| Compound | Space group | expt. | Theory | Remark | Result |
|---|---|---|---|---|---|
| Mg$_6$ZnCoO$_8$ | P4/mmm, tetragonal | - | r2SCAN | - | antiferromagnetic ordering temperature 145 K; magnetic transition temperature from mean-field theory (MFT) 327 K; T$_{CW}$ -315 K; total magnon bandwidth W$_{mag}$ 60 meV; max. magnon speed 27 km/s |
| MoOCl$_3$ | P2$_1$/c, monoclinic | - | r2SCAN+U+rVV10 | - | antiferromagnetic ordering temperature 7.1 K; magnetic transition temperature from mean-field theory (MFT) 14 K; T$_{CW}$ 13 K; total magnon bandwidth W$_{mag}$ 14 meV; max. magnon speed 0.80 km/s; minimum magnon velocity v$_{min}$ 0.33 km/s |
| WCoCa2O6 | C2/m, No. 12 | - | r2SCAN+U | - | antiferromagnetic ordering temperature 23 K; magnetic transition temperature from mean-field theory (MFT) 29 K; T$_{CW}$ -36 K; total magnon bandwidth W$_{mag}$ 5.6 meV; max. magnon speed 3.9 km/s; minimum magnon velocity v$_{min}$ 3.1 km/s |
| LiCrCl4 | Imma | - | r2SCAN+U | - | antiferromagnetic ordering temperature 14 K; magnetic transition temperature from mean-field theory (MFT) 49 K; T$_{CW}$ 43 K; total magnon bandwidth W$_{mag}$ 18 meV; max. magnon speed 0.91 km/s; minimum magnon velocity v$_{min}$ 0.26 km/s |
| Ru$_2$VGe | P4/mmm, tetragonal | - | r2SCAN | - | antiferromagnetic ordering temperature 100 K; magnetic transition temperature from mean-field theory (MFT) 132 K; T$_{CW}$ 33 K; total magnon bandwidth W$_{mag}$ 123 meV |
| Zn$_2$MnSe$_3$ | Cc, monoclinic | - | r2SCAN | - | antiferromagnetic ordering temperature 32 K; magnetic transition temperature from mean-field theory (MFT) 164 K; T$_{CW}$ -175 K; total magnon bandwidth W$_{mag}$ 18 meV; max. magnon speed 9.6 km/s |
| RbMnCl$_3$ | Pm-3m, cubic | Néel temperature = 112.5 K (cubic, high-pressure phase), Curie-Weiss temperature = -263 K (cubic, high-pressure phase) | r2SCAN+U | - | antiferromagnetic ordering temperature 91 K; magnetic transition temperature from mean-field theory (MFT) 132 K; T$_{CW}$ -165 K; total magnon bandwidth W$_{mag}$ 14 meV; max. magnon speed 6.0 km/s |
| CsCrUO$_6$ | P2$_1$/c, monoclinic | - | r2SCAN+U | - | antiferromagnetic ordering temperature 8.3 K; magnetic transition temperature from mean-field theory (MFT) 55 K; T$_{CW}$ 41 K; total magnon bandwidth W$_{mag}$ 53 meV; max. magnon speed 3.2 km/s |
| MgCo$_4$O$_8$ | R3m, rhombohedral | - | r2SCAN+U | - | antiferromagnetic ordering temperature 87 K; magnetic transition temperature from mean-field theory (MFT) 132 K; T$_{CW}$ -43 K; total magnon bandwidth W$_{mag}$ 80 meV; max. magnon speed 8.8 km/s |
| BaOs$_2$O$_8$ | C2/m, monoclinic | - | r2SCAN | - | antiferromagnetic ordering temperature 27 K; magnetic transition temperature from mean-field theory (MFT) 47 K; T$_{CW}$ -51 K; total magnon bandwidth W$_{mag}$ 33 meV; max. magnon speed 15 km/s; minimum magnon velocity v$_{min}$ 4.0 km/s |
| Cr$_2$Al$_3$ | P4$_1$32, cubic | - | r2SCAN | With all its spins parallel, the crystal lies 270 meV per spin above this order in r2SCAN, which is far less than in the model. So its spins don't follow the model, and none of these values can be relied on | antiferromagnetic ordering temperature 1420 K; magnetic transition temperature from mean-field theory (MFT) 2770 K; T$_{CW}$ -2360 K; total magnon bandwidth W$_{mag}$ 595 meV; max. magnon speed 110 km/s |
| CuTi$_2$O$_5$ | C2/c, monoclinic | - | r2SCAN+U | - | antiferromagnetic ordering temperature 14 K; magnetic transition temperature from mean-field theory (MFT) 51 K; T$_{CW}$ -51 K; total magnon bandwidth W$_{mag}$ 26 meV; max. magnon speed 14 km/s |
| Ca2YRuO6 | Pc | Ca2YRuO6 (double perovskite, P21/c): Néel temperature = 14 K | r2SCAN | - | antiferromagnetic ordering temperature 15 K; magnetic transition temperature from mean-field theory (MFT) 33 K; T$_{CW}$ -89 K; total magnon bandwidth W$_{mag}$ 7.2 meV; max. magnon speed 3.4 km/s; minimum magnon velocity v$_{min}$ 2.7 km/s |
| Cu$_2$RuO$_5$ | C2/m, monoclinic | - | r2SCAN | - | antiferromagnetic ordering temperature 145 K; magnetic transition temperature from mean-field theory (MFT) 295 K; T$_{CW}$ -197 K |
| ZnNiGaO$_4$ | C2/c, monoclinic | - | r2SCAN+U | - | antiferromagnetic ordering temperature 38 K; magnetic transition temperature from mean-field theory (MFT) 47 K; T$_{CW}$ 41 K; total magnon bandwidth W$_{mag}$ 44 meV; max. magnon speed 4.0 km/s; minimum magnon velocity v$_{min}$ 2.6 km/s |